{"formula": "NaScSi2O6", "sg": "C2/c", "case": "electrons", "xc": "r2SCAN+SOC", "remark": "The electrons are so heavy that they may hop rather than move in bands, which the calculation assumes", "Seebeck coefficient at 300 K (doping 1e+18 per cm³) [μV/K]": -766, "Seebeck coefficient at 300 K (doping 1e+19 per cm³) [μV/K]": -568, "Seebeck coefficient at 300 K (doping 1e+20 per cm³) [μV/K]": -371, "Seebeck coefficient at 300 K (doping 1e+21 per cm³) [μV/K]": -181}
{"formula": "CaSnSeS", "sg": "Pmm2", "case": "holes", "xc": "r2SCAN+SOC", "remark": "The undoped crystal's own electrons and holes change the coefficient by 10 μV/K or more up to 10¹⁸ per cm³ at 300 K, up to 10¹⁹ at 600 K and up to 10¹⁹ at 900 K, and the second set's often at heavier doping and lower temperature too. Those values hang on the gap, and on giving electrons and holes the same relaxation time. r2SCAN usually makes a gap too narrow. HSE06 gives these bands a gap of 0.13 eV", "Seebeck coefficient at 300 K (doping 1e+18 per cm³) [μV/K]": 108, "Seebeck coefficient at 300 K (doping 1e+19 per cm³) [μV/K]": 93, "Seebeck coefficient at 300 K (doping 1e+20 per cm³) [μV/K]": 38}
{"formula": "CdC2O4", "sg": "P21/c", "case": "holes", "xc": "r2SCAN+SOC", "Seebeck coefficient at 300 K (doping 1e+18 per cm³) [μV/K]": 730, "Seebeck coefficient at 300 K (doping 1e+19 per cm³) [μV/K]": 531, "Seebeck coefficient at 300 K (doping 1e+20 per cm³) [μV/K]": 334, "Seebeck coefficient at 300 K (doping 1e+21 per cm³) [μV/K]": 141}
{"formula": "antifluorite Rb2S", "sg": "Fm-3m", "case": "electrons", "xc": "r2SCAN+SOC", "Seebeck coefficient at 300 K (doping 1e+18 per cm³) [μV/K]": -362, "Seebeck coefficient at 300 K (doping 1e+19 per cm³) [μV/K]": -176, "Seebeck coefficient at 300 K (doping 1e+20 per cm³) [μV/K]": -51}
{"formula": "AgP15", "sg": "P-1", "case": "holes", "xc": "r2SCAN+SOC", "remark": "The undoped crystal's own electrons and holes change the coefficient by 10 μV/K or more up to 10¹⁸ per cm³ at 900 K, and the second set's often at heavier doping and lower temperature too. Those values hang on the gap, and on giving electrons and holes the same relaxation time. r2SCAN usually makes a gap too narrow. HSE06 gives these bands a gap of 1.64 eV", "Seebeck coefficient at 300 K (doping 1e+18 per cm³) [μV/K]": 583, "Seebeck coefficient at 300 K (doping 1e+19 per cm³) [μV/K]": 386, "Seebeck coefficient at 300 K (doping 1e+20 per cm³) [μV/K]": 200, "Seebeck coefficient at 300 K (doping 1e+21 per cm³) [μV/K]": 38}
{"formula": "LiTaO3", "sg": "Cmcm", "case": "electrons", "xc": "HSE06+SOC", "Seebeck coefficient at 300 K (doping 1e+18 per cm³) [μV/K]": -473, "Seebeck coefficient at 300 K (doping 1e+19 per cm³) [μV/K]": -280, "Seebeck coefficient at 300 K (doping 1e+20 per cm³) [μV/K]": -119, "Seebeck coefficient at 300 K (doping 1e+21 per cm³) [μV/K]": -31}
{"formula": "Ba3SiO5", "sg": "P-43m", "case": "holes", "xc": "HSE06+SOC", "Seebeck coefficient at 300 K (doping 1e+18 per cm³) [μV/K]": 768, "Seebeck coefficient at 300 K (doping 1e+19 per cm³) [μV/K]": 569, "Seebeck coefficient at 300 K (doping 1e+20 per cm³) [μV/K]": 372, "Seebeck coefficient at 300 K (doping 1e+21 per cm³) [μV/K]": 178}
{"formula": "Ca2BiIrO8", "sg": "Cmmm", "case": "electrons", "xc": "HSE06+SOC", "remark": "The electrons are so heavy that they may hop rather than move in bands, which the calculation assumes", "Seebeck coefficient at 300 K (doping 1e+18 per cm³) [μV/K]": -771, "Seebeck coefficient at 300 K (doping 1e+19 per cm³) [μV/K]": -573, "Seebeck coefficient at 300 K (doping 1e+20 per cm³) [μV/K]": -375, "Seebeck coefficient at 300 K (doping 1e+21 per cm³) [μV/K]": -177}
{"formula": "Mg3Si9B36C", "sg": "R3m", "case": "holes", "xc": "HSE06+SOC", "Seebeck coefficient at 300 K (doping 1e+18 per cm³) [μV/K]": 594, "Seebeck coefficient at 300 K (doping 1e+19 per cm³) [μV/K]": 396, "Seebeck coefficient at 300 K (doping 1e+20 per cm³) [μV/K]": 203, "Seebeck coefficient at 300 K (doping 1e+21 per cm³) [μV/K]": 46}
{"formula": "MoP4", "sg": "C2/c", "case": "electrons", "xc": "r2SCAN+SOC", "remark": "The undoped crystal's own electrons and holes change the coefficient by 10 μV/K or more up to 10²⁰ per cm³ at 300 K, up to 10²⁰ at 600 K and up to 10²¹ at 900 K, and the second set's often at heavier doping and lower temperature too. Those values hang on the overlap, and on giving electrons and holes the same relaxation time. r2SCAN can close a real gap. HSE06 gives these bands a gap of 0.03 eV", "Seebeck coefficient at 300 K (doping 1e+18 per cm³) [μV/K]": -15, "Seebeck coefficient at 300 K (doping 1e+19 per cm³) [μV/K]": -16, "Seebeck coefficient at 300 K (doping 1e+20 per cm³) [μV/K]": -26, "Seebeck coefficient at 300 K (doping 1e+21 per cm³) [μV/K]": -32}
{"formula": "Ag3ZrF7", "sg": "Cm", "case": "electrons", "xc": "HSE06+SOC", "Seebeck coefficient at 300 K (doping 1e+18 per cm³) [μV/K]": -447, "Seebeck coefficient at 300 K (doping 1e+19 per cm³) [μV/K]": -253, "Seebeck coefficient at 300 K (doping 1e+20 per cm³) [μV/K]": -92, "Seebeck coefficient at 300 K (doping 1e+21 per cm³) [μV/K]": -22}
{"formula": "Ca2InVO6", "sg": "P21/c", "case": "electrons", "xc": "HSE06+SOC", "Seebeck coefficient at 300 K (doping 1e+18 per cm³) [μV/K]": -585, "Seebeck coefficient at 300 K (doping 1e+19 per cm³) [μV/K]": -389, "Seebeck coefficient at 300 K (doping 1e+20 per cm³) [μV/K]": -214, "Seebeck coefficient at 300 K (doping 1e+21 per cm³) [μV/K]": -113}
{"formula": "ZnAl10O16", "sg": "R3m", "case": "electrons", "xc": "r2SCAN+SOC", "Seebeck coefficient at 300 K (doping 1e+18 per cm³) [μV/K]": -378, "Seebeck coefficient at 300 K (doping 1e+19 per cm³) [μV/K]": -190, "Seebeck coefficient at 300 K (doping 1e+20 per cm³) [μV/K]": -57}
{"formula": "Ca5Ga2As6", "sg": "Pbam", "case": "electrons", "xc": "HSE06+SOC", "Seebeck coefficient at 300 K (doping 1e+18 per cm³) [μV/K]": -430, "Seebeck coefficient at 300 K (doping 1e+19 per cm³) [μV/K]": -242, "Seebeck coefficient at 300 K (doping 1e+20 per cm³) [μV/K]": -96, "Seebeck coefficient at 300 K (doping 1e+21 per cm³) [μV/K]": -13}
{"formula": "Ba2Ag2ZnO2Se2", "sg": "Cmce", "case": "electrons", "xc": "HSE06+SOC", "Seebeck coefficient at 300 K (doping 1e+18 per cm³) [μV/K]": -322, "Seebeck coefficient at 300 K (doping 1e+19 per cm³) [μV/K]": -142, "Seebeck coefficient at 300 K (doping 1e+20 per cm³) [μV/K]": -39}
{"formula": "Ta3Ru5B2", "sg": "P4/mbm", "case": "electrons", "xc": "HSE06+SOC", "Seebeck coefficient at 300 K (doping 1e+18 per cm³) [μV/K]": -6, "Seebeck coefficient at 300 K (doping 1e+19 per cm³) [μV/K]": -6, "Seebeck coefficient at 300 K (doping 1e+20 per cm³) [μV/K]": -5, "Seebeck coefficient at 300 K (doping 1e+21 per cm³) [μV/K]": -1}